Calculated properties

r2SCAN+rVV10 predicts that NaRe$_{2}$O$_{2}$Cl$_{6}$ (Immm) has a unit cell volume of 434.3 Å³ and a number of atoms in the cell of 22.
SCAN+rVV10 gives TiNiSi (P-62m) a unit cell volume (9 atoms) of 115.2 Å³.
SevenNet-l3i5 (machine-learned potential) gives CuNb (Pm-3m) a cell volume V (Z = 1) of 30.60 Å³ and a volume per atom of 15.30 Å³.
DFT (PBEsol) predicts that NbVW2 (F-43m) has a cell volume V (Z = 4) of 246.4 Å³ and a volume per atom of 15.40 Å³.
optB88-vdW predicts that Au2InSi3 (P-4m2) has a unit-cell volume of 122.1 Å³ and a number of formula units Z of 1.
BEEF-vdW predicts that V$_{4}$InZnC$_{2}$ (P-6m2) has a unit-cell volume of 102.8 Å³ and a number of formula units Z of 1.
r2SCANh gives C16 Zr2Ni (I4/mcm) a cell volume V of 219.5 Å³ and a number of formula units Z of 4.
optB86b-vdW gives In$_{2}$GaTe$_{4}$ (R-3m) a unit-cell volume (hexagonal axes) of 620.3 Å³, a number of formula units Z of 3 and a volume per atom of 29.54 Å³.
SCAN gives orthorhombic calcium chloride (Pnnm) a volume of the conventional unit cell of 165.4 Å³ and a number of atoms in the cell of 6.
rev-vdW-DF2 predicts that SiGe$_{5}$ (I-4m2) has a unit cell volume (12 atoms) of 273.2 Å³ and a volume per atom of 22.77 Å³.
CHGNet 0.3.0 (machine-learned potential) predicts that Ga$_{3}$AlN$_{4}$ (R3m) has a unit cell volume (hexagonal axes) of 274.2 Å³ and a number of atoms in the cell of 24.
rVV10 gives Hg$_{2}$At$_{3}$Br (Cm) a cell volume of 941.1 Å³ and a number of formula units Z of 4.
r2SCAN meta-GGA predicts that Li$_{3}$CuV$_{4}$O$_{12}$ (C2) has a volume of the conventional unit cell (Z = 2) of 463.6 Å³ and a volume per atom of 11.59 Å³.
r2SCAN+U gives Ba$_{2}$SrLa$_{2}$Cu$_{2}$Ti$_{3}$O$_{15}$ (Pma2) a unit-cell volume (50 atoms) of 613.5 Å³.
PET-OMat-S (machine-learned potential) predicts that CdHgSeTe (Pm) has a unit cell volume of 267.6 Å³ and a number of formula units Z of 2.
DFT-LDA gives Co$_{2}$CuSn (Fm-3m) a conventional cell volume (Z = 4) of 195.1 Å³ and a volume per atom of 12.19 Å³.
r2SCAN meta-GGA gives titanium monosilicide (Cmcm) a unit-cell volume of 118.0 Å³ and a number of atoms in the cell of 8.
PET-MAD-S 1.6 (machine-learned potential) gives α-ThSi2-type calcium disilicide a unit-cell volume of 245.7 Å³ and a number of atoms in the cell of 12.
Vashishta (force field) predicts that ZB indium phosphide has a unit cell volume (8 atoms) of 202.1 Å³ and a volume per atom of 25.26 Å³.
DFT (PBEsol) gives Ti$_{2}$Co$_{2}$NiSi$_{4}$ (P3m1) a cell volume (Z = 1) of 123.0 Å³ and a volume per atom of 13.67 Å³.
r2SCAN+rVV10 predicts that CsSn$_{5}$Cl$_{11}$ (C2/m) has a unit cell volume of 1005 Å³ and a number of formula units Z of 2.
DFT (PBEsol) predicts that In$_{2}$GaAsSb$_{2}$ (I-4m2) has a unit cell volume (12 atoms) of 365.2 Å³ and a volume per atom of 30.43 Å³.
DFT (PBE) gives iridarsenite (IrAs2) (P21/c) a conventional cell volume (Z = 4) of 216.5 Å³.
r2SCAN+U gives RbCuCoF6 (P1) a unit cell volume of 268.2 Å³ and a number of atoms in the cell of 18.
r2SCAN meta-GGA predicts that RbAu$_{3}$S$_{2}$ (P-3m1) has a conventional cell volume of 169.1 Å³ and a number of atoms in the cell of 6.
PET-OMat-S (machine-learned potential) predicts that Ag3In (I4/mmm) has a cell volume V (Z = 2) of 152.4 Å³.
PET-OMAD-S (machine-learned potential) predicts that Hf$_{2}$Ag (I4/mmm) has a unit cell volume (6 atoms) of 119.7 Å³.
PET-OMat-S+D3(BJ) (machine-learned potential) gives Sb2SSeTe (P21/m) a unit cell volume of 276.4 Å³ and a number of formula units Z of 2.
r2SCAN meta-GGA gives Zn$_{2}$SnGeP$_{4}$ (I-4) a volume of the unit cell of 339.7 Å³ and a number of formula units Z of 2.
r2SCAN meta-GGA predicts that Ba$_{2}$FeRhO$_{6}$ (R-3m) has a cell volume V (hexagonal axes) of 802.2 Å³, a number of atoms in the cell of 60 and a volume per atom of 13.37 Å³.
DFT (PBEsol) gives β-mercury sulfide (F-43m) a cell volume (Z = 4) of 204.2 Å³.
r2SCAN meta-GGA gives Cd$_{4}$SSe$_{2}$Te (P2/m) a unit cell volume of 188.9 Å³ and a number of formula units Z of 1.